DFT results

Calculations on tetragonal Hf4AgIn5 (#123) with DFT (r2SCAN) yield a cell volume V of 210.3 Å³ and a number of atoms in the cell of 10.